Simulation summary

crystal; symmetry; system; method; result
HfReSi; P-62m; neutral Hf vacancy, Hf-rich; r²SCAN; defect formation energy 5.5 eV
monoclinic Nb5V3S20; Cm; -; r2SCAN+rVV10; elastic constant (C46) 13.4 GPa